DFT results

EuThF6 (europium thorium fluoride) (Cmme, #67) was studied in r2SCAN meta-GGA, where its unsigned quadrupole coupling constant (QCC) of Th equals 1335 MHz and its frequency of the uppermost Th NQR line equals 390 MHz.

NbZr3C4 (Pmmm) was studied in SCAN, where its electronic DOS in a window of about ±0.2 eV centered on the Fermi energy equals 0.212 states/eV per atom.

Y5SiBi2 (Pnma, #62) was studied in r2SCAN+rVV10, where its 4d orbital population per Y atom (occupied states) equals 2.1, its occupied Y 4d band center relative to the Fermi level equals -1.79 eV, its 3p orbital population per Si atom (occupied states) equals 3.2, its occupied Si 3p band center relative to the Fermi level equals -2.13 eV, its 6s orbital population per Bi atom (occupied states) equals 1.6 and its occupied Bi 6s band center relative to the Fermi level equals -11.40 eV.

Within r2SCAN+rVV10, TbO2H2Cl (P21/m, #11) is found to have a mean onsite force constant of the terbium atoms of 223 N/m, a mean onsite force constant of the oxygen atoms of 388 N/m, a mean onsite force constant of the hydrogen atoms of 278 N/m and a mean onsite force constant of the chlorine atoms of 65 N/m.